First-principles data

Compound	Symmetry	System	Theory	Result
Eu4OBr6	P6_3mc	-	r²SCAN+rVV10	rms displacement at 298 K (Eu, c) 0.120 Å; rms displacement at 298 K (Eu, perpendicular to c) 0.120 Å; rms displacement at 298 K (O, c) 0.112 Å; rms displacement at 298 K (O, perpendicular to c) 0.104 Å; rms displacement at 298 K (Br, c) 0.133 Å; rms displacement at 298 K (Br, perpendicular to c) 0.127 Å
Co-Ni-Ir compound Co3Ni2Ir6	P-1	-	r2SCAN	sizes of spin moments (with spin-orbit coupling, Co) 1.98 μB; sizes of spin moments (with spin-orbit coupling, Ni) 0.58 μB
ScBr3 (scandium bromide)	C2/m	-	r²SCAN+rVV10	electron mass within layers 1.7 m_e; electron density of states mass 2.2 m_e; effective density of conduction states at 300 K 8.2e+19 per cm³; distance to the next conduction band 0.03 eV; hole mass 1.6 m_e; hole mass within layers 2.7 m_e
C10H16N2S2	P-1	at 1 GPa	BEEF-vdW	computed smallest direct gap 2.526 eV
TiSi3C4	P-4m2	at 4 GPa	MS2	computed band gap 1.3 eV
CdY3N (cadmium yttrium nitride)	Pmmm	-	LDA	lowest optical phonon at the zone centre (negative if imaginary) 60.71 cm⁻¹
InSb2Te4	R-3m	sheet, 1 layer	MS-PBEl	work function 4.5 eV
K2Os3VO12	Cm	-	HSE06	computed band gap 0.4 eV
Ta-V-Pd compound TaVPd6	P4/mmm	-	r2SCAN	electrons per atom (filled shells, Ta 5d) 3.6; band centre from the Fermi level (filled shells, Ta 5d) -3.61 eV; electrons per atom (filled shells, V 3d) 3.7; band centre from the Fermi level (filled shells, V 3d) -1.69 eV; electrons per atom (filled shells, Pd 4d) 9.3; band centre from the Fermi level (filled shells, Pd 4d) -3.45 eV
Ba-Zn-Bi compound BaZn2Bi2	I4/mmm	-	PBEsol	formation energy -0.4 eV/atom
BaCr2P4O14	P-1	-	r²SCAN+U	isochoric specific heat at 298 K 0.562 J/(g K)
Sr2CdP2 (strontium cadmium phosphide)	Cmc2_1	-	r2SCAN	formation energy -1.1 eV/atom